Computed values

1. Cu2AgSr in No. 166: HSE06 calculated bandgap 0.0 eV
2. (10-11) C14 Fe2Hf surface, outermost layer half a plane of Fe, subsurface 2 Fe: r2SCAN work function φ 3.9 eV
3. Cu5O12As2 in No. 2: r2SCAN occupation n_2p per O atom 4.9, centroid of the occupied O 2p PDOS (E_VBM = 0) -3.40 eV
4. ordered LaMg0.8Zn0.2 in No. 123: r2SCAN D(E_F) 0.87 per eV per atom
5. W3MoSe2S6 in P3m1, at 600 K: r²SCAN+rVV10 median heat-carrier speed in the least thermally conductive direction 1.4 km/s, median lifetime of phonons carrying heat along the worst-conducting direction 92 ps
6. bixbyite scandium(III) oxide in No. 206, migration of the gallium interstitial, triply positive: r2SCAN 3D migration barrier 1.48 eV
7. DyCe3K4S8 in No. 166: r²SCAN+rVV10 ΔE to next VB (same spin) 0.00 eV, energy separation between the spin-up and spin-down valence-band maxima 2.05 eV
8. Ga2TlKBr8 in No. 148: r²SCAN+rVV10 principal EFG component V_zz at the K site 0.00 ×10²¹ V/m², principal EFG component V_zz at the Tl site -6.25 ×10²¹ V/m², asymmetry parameter of the electric field gradient at Tl 0.00, principal EFG component V_zz at the Ga site -1.15 ×10²¹ V/m², asymmetry parameter of the electric field gradient at Ga 0.00, Ga quadrupolar coupling constant C_Q (absolute value) 4.75 MHz